DFT results

Within MS-B86bl, iron diantimonide (I4/mcm, #140) is found to have a cell volume V of 239.7 Å³ and a number of atoms in the cell of 12.
Within vdW-DF-C09, HfZrS4 (P-4m2, #115) is found to have a cell volume V of 120.4 Å³ and a number of formula units Z of 1.
Within PET-OMAD-S (machine-learned potential), HfTi2N3 (P-3m1) is found to have a cell volume V (6 atoms) of 60.15 Å³.
Within r²SCAN, Ta3GaSi (Pmc21) is found to have a cell volume V (Z = 2) of 160.1 Å³.
Within PET-OMat-S+D3(BJ) (machine-learned potential), Mo3S5Se (Cm) is found to have a cell volume V of 320.1 Å³ and a number of formula units Z of 2.
Within r²SCAN, LuScB2O6 (R-3, #148) is found to have a cell volume V (hexagonal axes) of 318.7 Å³ and a number of atoms in the cell of 30.
YC3N5 (P-1, #2) was studied in r2SCAN+rVV10, where its cell volume V equals 179.3 Å³ and its number of formula units Z equals 2.
Within PBEsol, Ti3Al5 (Pmmm) is found to have a cell volume V of 125.2 Å³ and a number of formula units Z of 1.
Ir2Ag3 (R-3m, #166) was studied in PBEsol, where its cell volume V (hexagonal axes, 15 atoms) equals 230.3 Å³.
MnSnF6 (R-3) was studied in HSE06, where its cell volume V (hexagonal axes, 24 atoms) equals 388.6 Å³.
Zr6FeSb (P42/mnm, #136) was studied in r²SCAN, where its cell volume V equals 339.5 Å³ and its number of atoms in the cell equals 16.
Within r²SCAN, Al2SeSTe (Cc, #9) (remark: doubtful: two programs disagree under PBEsol) is found to have a cell volume V of 544.9 Å³, a number of atoms in the cell of 20 and a volume per atom of 27.24 Å³.
Within PBE, Pb2CuCdO4 (P4/mmm) is found to have a cell volume V of 137.6 Å³, a number of atoms in the cell of 8 and a volume per atom of 17.20 Å³.
Within HSE06, VCoGe (I4mm) is found to have a cell volume V (6 atoms) of 71.96 Å³.
niobium (Fd-3m, #227) was studied in LDA, where its cell volume V equals 429.0 Å³ and its number of atoms in the cell equals 24.
Mg6InGa5 (Immm, #71) was studied in r²SCAN, where its cell volume V (24 atoms) equals 460.3 Å³.